formula  symmetry  theory  remark  result
Li₇SrAg  No. 123  r2SCAN meta-GGA  -  total spin moment per formula unit 0.00 μB
Re₃Co₃Pt₂  No. 38  WC  another spin order may be lower  magnetic moment 4.39 μB per formula unit